rev-vdW-DF2 run on B4N3P [P-6m2, hexagonal] finished: cell volume V (8 atoms) = 85.37 Å³, volume per atom = 10.67 Å³
PET-MAD-S 1.6 (machine-learned potential) run on In7Sn5 [Pmm2, orthorhombic] (remark: doubtful: it relaxed to a cell whose proportions differ from the given one's by over 8%) finished: unit-cell volume = 318.2 Å³, number of formula units Z = 1
DFT (PBE) run on LaPbAlNbO6 [P4/nmm, tetragonal] finished: volume of the unit cell (Z = 2) = 249.4 Å³
SevenNet-0+D3(BJ) (machine-learned potential) run on Ca4PBiCl2 [P2/m, monoclinic] finished: unit cell volume (Z = 1) = 218.3 Å³
DFT-LDA run on KAlSnO4 [I-4, tetragonal] (remark: doubtful: it relaxed to a cell whose proportions differ from the given one's by over 8%) finished: cell volume (Z = 2) = 225.1 Å³, volume per atom = 16.08 Å³
rev-vdW-DF2 run on ScAsS4 [P-1] finished: cell volume V = 269.1 Å³, number of formula units Z = 2, volume per atom = 22.43 Å³
r2SCAN meta-GGA run on LiNb3O6 [P63/mcm, hexagonal] finished: conventional cell volume (20 atoms) = 238.2 Å³
r2SCAN meta-GGA run on P2-type sodium cobalt oxide finished: cell volume (Z = 2) = 74.62 Å³
r2SCAN+D4 run on GaBAs2 [P-4m2] finished: unit-cell volume = 71.08 Å³, number of atoms in the cell = 4
revPBE run on orthorhombic thallium(I) iodide finished: volume of the conventional unit cell = 355.6 Å³, number of formula units Z = 4
r2SCAN-L run on CaZr2Co2 [I4/mmm, tetragonal] finished: cell volume V = 199.5 Å³, number of formula units Z = 2
r2SCAN meta-GGA run on Rh2Sn6Ge [P-3m1] finished: volume of the conventional unit cell = 438.3 Å³, number of formula units Z = 2, volume per atom = 24.35 Å³
r2SCAN meta-GGA run on strontium peroxide (SrO2) [Pna21, orthorhombic] finished: volume of the conventional unit cell (Z = 4) = 176.6 Å³
DFT (PBEsol) run on InScGaAl2N5 [Cm, monoclinic] finished: cell volume = 245.1 Å³, number of formula units Z = 2
r2SCAN meta-GGA run on NaZrO(PO4) [C2/c] finished: unit cell volume = 409.9 Å³, number of formula units Z = 4
PET-OMat-S (machine-learned potential) run on BaSrPdAg [Amm2, orthorhombic] finished: unit cell volume (8 atoms) = 256.9 Å³
DFT (PBE) run on Cs2PdAgF6 [Fm-3m, cubic] finished: unit cell volume (Z = 4) = 726.9 Å³, volume per atom = 18.17 Å³
PET-OMat-S (machine-learned potential) run on Zr4NiPdGe2Si2 [Cm, monoclinic] finished: unit cell volume = 342.2 Å³, number of atoms in the cell = 20
r2SCAN+U run on Li3Ni4F18 [R3, rhombohedral] finished: unit-cell volume (hexagonal axes) = 786.8 Å³, number of formula units Z = 3
rVV10 run on tungsten trisulphide (WS3) [P4/ncc, tetragonal] finished: unit cell volume = 398.8 Å³, number of atoms in the cell = 16, volume per atom = 24.93 Å³
PET-OMat-S (machine-learned potential) run on HfTi2Pt4Sb4 [C2, monoclinic] finished: volume of the conventional unit cell (Z = 2) = 489.7 Å³, volume per atom = 22.26 Å³
MACE-MPA-0 (machine-learned potential) run on cubic perovskite barium ruthenate [Pm-3m, cubic] finished: volume of the conventional unit cell = 67.10 Å³, number of atoms in the cell = 5, volume per atom = 13.42 Å³
r2SCAN meta-GGA run on KNb3Sn2Bi2 [Fmmm, orthorhombic] finished: unit-cell volume = 1699 Å³, number of atoms in the cell = 64, volume per atom = 26.55 Å³
DFT-LDA run on ordered Y3Sc0.5Ga0.5N4 [C2/m, monoclinic] finished: unit-cell volume = 417.7 Å³, number of atoms in the cell = 32
DFT-LDA run on ordered W0.5Mo0.5Ge0.5Si1.5 [P4mm, tetragonal] finished: volume of the unit cell = 162.9 Å³, number of atoms in the cell = 12, volume per atom = 13.57 Å³
r2SCAN+SOC run on Pt2B [P63/mmc, hexagonal] finished: cell volume V = 76.49 Å³, number of formula units Z = 2
DFT (PBEsol) run on Na2CdGe2Se6 [Cc, monoclinic] finished: unit cell volume (Z = 4) = 1198 Å³, volume per atom = 27.22 Å³
r2SCAN meta-GGA run on Cs3Ir2Br9 [P63/mmc, hexagonal] finished: unit cell volume = 961.5 Å³, number of atoms in the cell = 28, volume per atom = 34.34 Å³
DFT (PBE) run on PtB [P-3m1] finished: cell volume V = 47.08 Å³, number of atoms in the cell = 4
DFT (PBEsol) run on CsZnInBr2Cl4 [C2, monoclinic] finished: cell volume = 585.2 Å³, number of atoms in the cell = 18, volume per atom = 32.51 Å³
HSE03 run on TaGaP [P4/nmm, tetragonal] finished: unit cell volume (Z = 2) = 94.83 Å³
DFT (PBEsol) run on sodium arsenide (Na3As) [P63/mmc, hexagonal] finished: conventional cell volume = 197.1 Å³, number of formula units Z = 2, volume per atom = 24.64 Å³